Crystal; Symmetry; Method; Result
tetragonal YScTe; No. 129; HSE06; "unit cell volume 149.3 Å³; number of formula units Z 2; volume per atom 24.88 Å³"
orthorhombic YNiC₂; No. 38; PBEsol; "unit cell volume 94.52 Å³; number of formula units Z 2"
monoclinic YScIn₂N₄; No. 6; PBEsol; unit cell volume (16 atoms) 202.7 Å³
monoclinic CoAl₂Sn₂; No. 12; r²SCAN; unit cell volume (20 atoms) 378.4 Å³
stannite Cu₂ZnGeTe₄; -; r²SCAN; "unit cell volume (Z = 2) 435.2 Å³; volume per atom 27.20 Å³"
dolomite-type BaSn(BO₃)₂; -; r²SCAN; "unit cell volume (hexagonal axes) 387.6 Å³; number of atoms in the cell 30"
rhombohedral SrPbTe₂; No. 166; PBE; "unit cell volume (hexagonal axes) 443.5 Å³; number of atoms in the cell 12"
tetragonal Ca₂TiMoO₆; No. 123; PET-OMat-S (machine-learned potential); "unit cell volume (10 atoms) 123.7 Å³; volume per atom 12.37 Å³"
cubic Li₃PbGaTe₄; No. 215; r²SCAN; "unit cell volume (9 atoms) 279.5 Å³; volume per atom 31.06 Å³"
Ir4PdIn5; P4/mmm; r²SCAN; "unit cell volume 168.9 Å³; number of atoms in the cell 10"
NaLi2LaP2; P-3m1; PET-MAD-S 1.6+D3(BJ) (machine-learned potential); "unit cell volume 111.1 Å³; number of formula units Z 1"
orthorhombic LaMg₂NbN₄; No. 62; r²SCAN; unit cell volume (32 atoms) 478.4 Å³